Simulation summary

KNaPtP2 [Cmcm] by r2SCAN → electron effective mass mn* (density of states) 0.32 m0, effective DOS Nc (T = 300 K) 4.5e+18 cm⁻³, E_CB2 − E_CB1 0.90 eV, mh* 0.40 m0, effective hole mass for density of states calculations 1.6 m0, NV (300 K) 5.1e+19 cm⁻³
ZnGa2Te3Se [P1] by r²SCAN+rVV10 → electron effective mass mn* (density of states) 0.23 m0, effective DOS Nc (T = 300 K) 2.7e+18 cm⁻³, E_CB2 − E_CB1 0.56 eV, mh* 0.48 m0, effective hole mass for density of states calculations 1.0 m0, NV (300 K) 2.6e+19 cm⁻³
K4TlBr5 (potassium thallium bromide) [Immm] by r²SCAN+rVV10 → electron effective mass mn* (density of states) 1.7 m0, effective DOS Nc (T = 300 K) 5.8e+19 cm⁻³, E_CB2 − E_CB1 0.04 eV, mh* 0.94 m0, effective hole mass for density of states calculations 4.7 m0, NV (300 K) 2.5e+20 cm⁻³
bismuth sulfide [R-3c] by r²SCAN+rVV10 → electron effective mass mn* (density of states) 1.3 m0, effective DOS Nc (T = 300 K) 3.9e+19 cm⁻³, E_CB2 − E_CB1 0.51 eV, mh* 0.35 m0, effective hole mass for density of states calculations 0.60 m0, NV (300 K) 1.2e+19 cm⁻³
MgVP2O7 [P-1] by r²SCAN+U → electron effective mass mn* (density of states) 0.32 m0, effective DOS Nc (T = 300 K) 4.5e+18 cm⁻³, CB1–CB2 separation within the CBM spin channel 0.72 eV, energy separation to the opposite-spin conduction band minimum 0.20 eV, mh* 30 m0, effective hole mass for density of states calculations 12 m0
CsNiSbCl6 [P312] by r²SCAN+U+rVV10 → electron effective mass mn* (density of states) 13 m0, effective DOS Nc (T = 300 K) 1.1e+21 cm⁻³, CB1–CB2 separation within the CBM spin channel 0.02 eV, energy separation to the opposite-spin conduction band minimum 1.01 eV, mh* 20 m0, effective hole mass for density of states calculations 14 m0
Ca3MgNp2N6 [C2/m] by r2SCAN → electron effective mass mn* (density of states) 0.59 m0, effective DOS Nc (T = 300 K) 1.1e+19 cm⁻³, CB1–CB2 separation within the CBM spin channel 0.48 eV, energy separation to the opposite-spin conduction band minimum 0.34 eV, mh* 4.5 m0, effective hole mass for density of states calculations 4.6 m0
SrYAuTe3 [Cmcm] by r²SCAN+rVV10 → electron effective mass mn* (density of states) 1.3 m0, effective DOS Nc (T = 300 K) 3.5e+19 cm⁻³, E_CB2 − E_CB1 0.00 eV, mh* 0.39 m0, effective hole mass for density of states calculations 0.52 m0, NV (300 K) 9.3e+18 cm⁻³
C26H30Cl2F2N4O2Pd [P-1] by r²SCAN+rVV10 → electron effective mass mn* (density of states) 6.8 m0, effective DOS Nc (T = 300 K) 4.4e+20 cm⁻³, E_CB2 − E_CB1 0.00 eV, mh* 13 m0, effective hole mass for density of states calculations 9.1 m0, NV (300 K) 6.9e+20 cm⁻³
BaSrBi2O6 (barium strontium bismuth oxide) [P21] by r2SCAN → electron effective mass mn* (density of states) 0.59 m0, effective DOS Nc (T = 300 K) 1.1e+19 cm⁻³, E_CB2 − E_CB1 0.00 eV, mh* 0.99 m0, effective hole mass for density of states calculations 3.8 m0, NV (300 K) 1.9e+20 cm⁻³
RbVO(P2O7) [P21/c] by r2SCAN → electron effective mass mn* (density of states) 19 m0, effective DOS Nc (T = 300 K) 2e+21 cm⁻³, E_CB2 − E_CB1 0.00 eV, mh* 8.0 m0, effective hole mass for density of states calculations 7.0 m0, NV (300 K) 4.6e+20 cm⁻³
EuBi(PO4)2 [I-4m2] by r2SCAN → electron effective mass mn* (density of states) 21 m0, effective DOS Nc (T = 300 K) 2.4e+21 cm⁻³, CB1–CB2 separation within the CBM spin channel 4.84 eV, energy separation to the opposite-spin conduction band minimum 3.84 eV, mh* 1.4 m0, effective hole mass for density of states calculations 1.0 m0
NaCaAlSi2O7 [P21] by r2SCAN → electron effective mass mn* (density of states) 0.48 m0, effective DOS Nc (T = 300 K) 8.2e+18 cm⁻³, E_CB2 − E_CB1 1.74 eV, mh* 5.6 m0, effective hole mass for density of states calculations 5.6 m0, NV (300 K) 3.3e+20 cm⁻³
CuRhF6 (copper rhodium fluoride) [R-3] by r2SCAN → electron effective mass mn* (density of states) 8.4 m0, effective DOS Nc (T = 300 K) 6.1e+20 cm⁻³, CB1–CB2 separation within the CBM spin channel 0.00 eV, energy separation to the opposite-spin conduction band minimum 2.10 eV, mh* 2.1 m0, effective hole mass for density of states calculations 5.3 m0
Cs4KH3F2 [Immm] by r²SCAN+rVV10 → electron effective mass mn* (density of states) 1.8 m0, effective DOS Nc (T = 300 K) 5.8e+19 cm⁻³, E_CB2 − E_CB1 0.13 eV, mh* 1.6 m0, effective hole mass for density of states calculations 2.7 m0, NV (300 K) 1.1e+20 cm⁻³
FrFeI3 (francium iron iodide) [C2/c] by r²SCAN+U+rVV10 → electron effective mass mn* (density of states) 5.3 m0, effective DOS Nc (T = 300 K) 3.1e+20 cm⁻³, CB1–CB2 separation within the CBM spin channel 0.00 eV, mh* 1.9 m0, effective hole mass for density of states calculations 3.7 m0, NV (300 K) 1.8e+20 cm⁻³
P2Se7 [P-1] by r²SCAN+rVV10 → electron effective mass mn* (density of states) 4.7 m0, effective DOS Nc (T = 300 K) 2.5e+20 cm⁻³, E_CB2 − E_CB1 0.01 eV, mh* 1.5 m0, effective hole mass for density of states calculations 2.7 m0, NV (300 K) 1.1e+20 cm⁻³
AcHICl [R3m] by r²SCAN+rVV10 → electron effective mass mn* (density of states) 0.73 m0, effective DOS Nc (T = 300 K) 1.6e+19 cm⁻³, E_CB2 − E_CB1 0.40 eV, mh* 2.2 m0, effective hole mass for density of states calculations 8.5 m0, NV (300 K) 6.2e+20 cm⁻³
K2CuTaS4 (potassium copper tantalum sulfide) [Fddd] by r²SCAN+rVV10 → electron effective mass mn* (density of states) 4.0 m0, effective DOS Nc (T = 300 K) 2e+20 cm⁻³, E_CB2 − E_CB1 0.00 eV, mh* 2.5 m0, effective hole mass for density of states calculations 5.7 m0, NV (300 K) 3.4e+20 cm⁻³
CuMoSbO6 [P42nm] by r²SCAN+U → electron effective mass mn* (density of states) 1.9 m0, effective DOS Nc (T = 300 K) 6.4e+19 cm⁻³, CB1–CB2 separation within the CBM spin channel 0.00 eV, energy separation to the opposite-spin conduction band minimum 1.12 eV, mh* 6.4 m0, effective hole mass for density of states calculations 7.4 m0
CaPdO(AsO4) [P-1] by r2SCAN → electron effective mass mn* (density of states) 2.6 m0, effective DOS Nc (T = 300 K) 1e+20 cm⁻³, CB1–CB2 separation within the CBM spin channel 0.45 eV, mh* 3.8 m0, effective hole mass for density of states calculations 3.9 m0, NV (300 K) 1.9e+20 cm⁻³
C22H28Cd2Cl2N4O6 [P-1] by r²SCAN+rVV10 → electron effective mass mn* (density of states) 4.1 m0, effective DOS Nc (T = 300 K) 2.1e+20 cm⁻³, E_CB2 − E_CB1 0.31 eV, mh* 32 m0, effective hole mass for density of states calculations 14 m0, NV (300 K) 1.3e+21 cm⁻³
Cs2Ag2HgCl6 [R-3m] by r²SCAN+rVV10 → electron effective mass mn* (density of states) 0.25 m0, effective DOS Nc (T = 300 K) 3.2e+18 cm⁻³, E_CB2 − E_CB1 2.88 eV, mh* 1.8 m0, effective hole mass for density of states calculations 6.0 m0, NV (300 K) 3.7e+20 cm⁻³
BaMnSnSe4 (barium manganese tin selenide) [Fdd2] by r²SCAN+rVV10 → electron effective mass mn* (density of states) 1.6 m0, effective DOS Nc (T = 300 K) 4.9e+19 cm⁻³, CB1–CB2 separation within the CBM spin channel 0.06 eV, mh* 8.1 m0, effective hole mass for density of states calculations 6.9 m0, NV (300 K) 4.6e+20 cm⁻³
PtAuF6 (platinum gold fluoride) [P-1] by r2SCAN → electron effective mass mn* (density of states) 8.7 m0, effective DOS Nc (T = 300 K) 6.4e+20 cm⁻³, CB1–CB2 separation within the CBM spin channel 0.00 eV, energy separation to the opposite-spin conduction band minimum 1.21 eV, mh* 8.5 m0, effective hole mass for density of states calculations 8.0 m0
KIrBeH6 (potassium iridium beryllium hydride) [P312] by r2SCAN → electron effective mass mn* (density of states) 1.4 m0, effective DOS Nc (T = 300 K) 4.2e+19 cm⁻³, E_CB2 − E_CB1 2.14 eV, mh* 1.5 m0, effective hole mass for density of states calculations 2.3 m0, NV (300 K) 8.5e+19 cm⁻³
PaTiO4 (protactinium titanium oxide) [P2/c] by r2SCAN → electron effective mass mn* (density of states) 5.8 m0, effective DOS Nc (T = 300 K) 3.5e+20 cm⁻³, CB1–CB2 separation within the CBM spin channel 0.00 eV, mh* 28 m0, effective hole mass for density of states calculations 26 m0, NV (300 K) 3.3e+21 cm⁻³
Rb2FePu3O12 (rubidium iron plutonium oxide) [C2/m] by r2SCAN → electron effective mass mn* (density of states) 6.6 m0, effective DOS Nc (T = 300 K) 4.3e+20 cm⁻³, CB1–CB2 separation within the CBM spin channel 0.00 eV, energy separation to the opposite-spin conduction band minimum 0.18 eV, mh* 5.5 m0, effective hole mass for density of states calculations 6.6 m0
Al2VF9 [P-3m1] by r²SCAN+U → electron effective mass mn* (density of states) 9.0 m0, effective DOS Nc (T = 300 K) 6.8e+20 cm⁻³, CB1–CB2 separation within the CBM spin channel 1.96 eV, energy separation to the opposite-spin conduction band minimum 1.27 eV, mh* 15 m0, effective hole mass for density of states calculations 17 m0
Hf3SiO8 [P-43m] by r2SCAN → electron effective mass mn* (density of states) 3.4 m0, effective DOS Nc (T = 300 K) 1.6e+20 cm⁻³, E_CB2 − E_CB1 0.00 eV, mh* 5.5 m0, effective hole mass for density of states calculations 22 m0, NV (300 K) 2.7e+21 cm⁻³
Tl3YI6 (thallium yttrium iodide) [C2] by r²SCAN+rVV10 → electron effective mass mn* (density of states) 0.61 m0, effective DOS Nc (T = 300 K) 1.2e+19 cm⁻³, E_CB2 − E_CB1 0.30 eV, mh* 0.68 m0, effective hole mass for density of states calculations 0.69 m0, NV (300 K) 1.4e+19 cm⁻³
KNa4CuO2Te [P4/mmm] by r2SCAN → electron effective mass mn* (density of states) 0.91 m0, effective DOS Nc (T = 300 K) 2.2e+19 cm⁻³, E_CB2 − E_CB1 1.76 eV, mh* 3.0 m0, effective hole mass for density of states calculations 4.0 m0, NV (300 K) 2e+20 cm⁻³